According to r2SCAN, body-centered cubic potassium has a unit cell volume (2 atoms) of 152.2 Å³.
According to r²SCAN+U, Ca₂LaUO₆ (Pc) has a conventional cell volume of 298.6 Å³ and a number of formula units Z of 2.
At the PBEsol level, PbHfSi₂O₈ (Imm2) shows a unit-cell volume of 253.6 Å³ and a number of atoms in the cell of 24.
At the PET-OMat-S (machine-learned potential) level, La₇Pd₃ (P6₃mc) shows a unit cell volume of 622.2 Å³ and a number of formula units Z of 2.
At the PBE level, BaPbSn2O6 (Pmm2) shows a cell volume of 145.2 Å³ and a number of atoms in the cell of 10.
At the PBEsol level, Ag₃Cr₃SeS₂Te₃ (Cm) shows a conventional cell volume (Z = 2) of 522.3 Å³.
According to r2SCAN, ScBe₂B₂C (I4/mmm) has a cell volume V of 112.9 Å³ and a number of atoms in the cell of 12.
At the PBEsol level, ZrV₂Si₆ (C222) shows a cell volume V (Z = 2) of 249.8 Å³ and a volume per atom of 13.88 Å³.
At the r2SCAN level, LiCoAlH₅ (P4/nmm) shows a cell volume V of 111.0 Å³ and a number of formula units Z of 2.
According to PET-OMat-S (machine-learned potential), HfRu₂FeC (C2/m) has a unit-cell volume of 127.9 Å³, a number of formula units Z of 2 and a volume per atom of 12.79 Å³.
According to WC, Pt2Mo-type VNi2 (Immm) has a volume of the conventional unit cell (6 atoms) of 66.13 Å³ and a volume per atom of 11.02 Å³.
At the r2SCAN level, AgAl5 (Pmmm) shows a cell volume of 97.38 Å³ and a number of formula units Z of 1.
At the EAM (force field) level, L12 AuCu₃ shows a unit cell volume (4 atoms) of 52.74 Å³.
According to r2SCAN, LaRuSn (P4/nmm) has a cell volume (6 atoms) of 151.9 Å³.
At the r²SCAN+D3(BJ)-ATM level, C₂ZnN₂Se₂ (P2₁/c) shows a conventional cell volume (14 atoms) of 272.9 Å³.
At the r2SCAN level, Ir₃InB (Pm3̄m) shows a unit cell volume of 70.95 Å³ and a number of atoms in the cell of 5.
At the PET-OMat-S (machine-learned potential) level, CaRuPb₂O₆ (R3̄) shows a volume of the unit cell (hexagonal axes, Z = 3) of 426.8 Å³.
According to OFR2, BaCaSnBiO₆ (F4̄3m) has a unit cell volume (Z = 4) of 595.1 Å³ and a volume per atom of 14.88 Å³.
At the MEAM (force field) level, MnFeNi₆ (P4/mmm) shows a unit-cell volume (Z = 1) of 90.12 Å³.
According to PBE+D3(BJ), Mo3WS8 (Imm2) has a unit cell volume of 415.7 Å³ and a number of formula units Z of 2.
According to SevenNet-l3i5 (machine-learned potential), ordered Mg₀.₅Zn₀.₅GaAlO₄ (Imm2) has a unit cell volume of 287.6 Å³, a number of atoms in the cell of 28 and a volume per atom of 10.27 Å³.
According to r2SCAN, hexagonal MnCoGe (P63/mmc) has a unit cell volume of 76.44 Å³, a number of formula units Z of 2 and a volume per atom of 12.74 Å³.
According to PET-MAD-S 1.6+D3(BJ) (machine-learned potential), BiAsSb2S3Te3 (Pm) has a unit cell volume (Z = 1) of 286.3 Å³ and a volume per atom of 28.63 Å³.
At the SG4 level, TiVMoCo (F4̄3m) shows a cell volume V of 212.3 Å³, a number of formula units Z of 4 and a volume per atom of 13.27 Å³.